| Compound | Space group | Functional | Result |
|---|---|---|---|
| chalcopyrite CuGaS₂ | - | LDA | unit cell volume 283.2 Å³; number of atoms in the cell 16 |
| GaO₄P | P1̄ | GGA-PBE | unit cell volume (12 atoms) 155.5 Å³ |
| GaInS₂ | P6̄m2 | PET-OMAD-S+D3(BJ) (machine-learned potential) | unit cell volume 177.8 Å³; number of formula units Z 2 |
| AuSnSr₂ | Amm2 | mBEEF | unit cell volume (Z = 2) 264.8 Å³ |
| BiCo₃ | Cmcm | r2SCAN+rVV10 | unit cell volume (Z = 4) 251.4 Å³; volume per atom 15.71 Å³ |
| InS₆Tb₃ | Pnnm | r²SCAN | unit cell volume (Z = 4) 860.0 Å³; volume per atom 21.50 Å³ |
| O₈Ta₂TiY | I4̄ | GGA-PBEsol | unit cell volume (24 atoms) 267.4 Å³; volume per atom 11.14 Å³ |
| VFe2Zn3 | P4/mmm | HSE | unit cell volume (Z = 1) 81.25 Å³ |
| Mg4LaY | F-43m | HSE | unit cell volume 655.2 Å³; number of formula units Z 4; volume per atom 27.30 Å³ |
| AlIn₂P₃ | I4̄m2 | GGA-PBE | unit cell volume 292.3 Å³; number of atoms in the cell 12; volume per atom 24.36 Å³ |
| Al₄CoCu₄IrPt₂Zr₄ | I4̄2m | r²SCAN | unit cell volume 492.3 Å³; number of atoms in the cell 32 |
| Ca₂F₈Si | C2/m | SevenNet-0 (machine-learned potential) | unit cell volume 281.6 Å³; number of formula units Z 2 |
| C₂SSeV₄ | P6̄m2 | LDA | unit cell volume (8 atoms) 89.43 Å³ |
| N₃Ti₄ | Cmmm | r²SCAN | unit cell volume 150.1 Å³; number of formula units Z 2; volume per atom 10.72 Å³ |
| Gd3Mn2C6 | P63/m | r²SCAN | unit cell volume (22 atoms) 290.6 Å³ |
| AgAl₃Mg₄ | P4/mmm | PET-MAD-S 1.6 (machine-learned potential) | unit cell volume 149.3 Å³; number of formula units Z 1 |
| NaCl-type LaP | - | r2SCAN+rVV10 | unit cell volume (Z = 4) 221.5 Å³ |
| AsB₄P₃ | P3m1 | PET-MAD-S 1.6+D3(BJ) (machine-learned potential) | unit cell volume 96.33 Å³; number of formula units Z 1 |
| tetragonal LaO₄V | I4₁/amd | HSE | unit cell volume 362.6 Å³; number of atoms in the cell 24 |
| KPbIrH6 | P3m1 | PET-OMAD-S (machine-learned potential) | unit cell volume (9 atoms) 118.8 Å³ |
| CoNiBe3 | I4mm | r²SCAN | unit cell volume (10 atoms) 84.20 Å³ |
| CuGaSSe | Cc | PET-OMat-S (machine-learned potential) | unit cell volume (16 atoms) 332.4 Å³ |
| B₃BeTa₃ | Imm2 | r²SCAN | unit cell volume (Z = 2) 149.0 Å³ |
| Co₂Fe₂Sn | R3̄m | GGA-PBEsol | unit cell volume (hexagonal axes, 15 atoms) 187.2 Å³; volume per atom 12.48 Å³ |
| NiSe₄V₂ | C2/m | r²SCAN | unit cell volume 263.2 Å³; number of formula units Z 2 |
| HgSTe₄Zn₄ | R3m | GGA-PBEsol | unit cell volume (hexagonal axes) 820.1 Å³; number of atoms in the cell 30; volume per atom 27.34 Å³ |
| SrHfCoAs2 | I-4m2 | HSE | unit cell volume 219.9 Å³; number of formula units Z 2 |
| Cu₆GeSn | Pmm2 | r²SCAN | unit cell volume (8 atoms) 105.8 Å³ |
| Li₃O₄Ta | P2/c | r²SCAN | unit cell volume (Z = 2) 149.0 Å³ |
| HgMn₃STe₃ | P3m1 | GGA-PBEsol | unit cell volume (Z = 1) 229.6 Å³ |
| AlCo₈GaY₂ | Cmmm | GGA-PBEsol | unit cell volume 328.4 Å³; number of atoms in the cell 24 |
| O₆SnSr₂Ti | Pmm2 | GGA-PBEsol | unit cell volume (Z = 1) 126.4 Å³ |